{"formula": "tetragonal Mo1 O4 Y1", "sg": "I4_1/a, #88", "xc": "r²SCANh", "conventional cell volume [Å³]": 295.7, "number of atoms in the cell": 24}
{"formula": "Nb2Be", "sg": "I4/mcm", "xc": "r2SCAN meta-GGA", "conventional cell volume [Å³]": 178.1, "number of atoms in the cell": 12}
{"formula": "monoclinic Al2 C35 O1 Si34", "sg": "Pm, #6", "xc": "r2SCAN meta-GGA", "conventional cell volume (Z = 1) [Å³]": 748.1}
{"formula": "trigonal Pt5 S1 Se8 Te1", "sg": "P3m1, #156", "xc": "rev-vdW-DF2", "conventional cell volume (15 atoms) [Å³]": 309.6, "volume per atom [Å³]": 20.64}
{"formula": "monoclinic Cr2 Cu1 S4", "sg": "P2/m, #10", "xc": "MACE-MPA-0 (machine-learned potential)", "conventional cell volume (7 atoms) [Å³]": 119.0}
{"formula": "KAg2PS4", "sg": "I-42m", "xc": "HSE06 hybrid DFT", "conventional cell volume [Å³]": 371.8, "number of atoms in the cell": 16, "volume per atom [Å³]": 23.24}
{"formula": "beta′-AgZn", "sg": "Pm-3m", "xc": "r2SCAN meta-GGA", "conventional cell volume (2 atoms) [Å³]": 31.13}
{"formula": "monoclinic La3 S3 Se2 Te1 Tl3", "sg": "Cm, #8", "xc": "HSE06 hybrid DFT", "conventional cell volume (Z = 2) [Å³]": 769.7}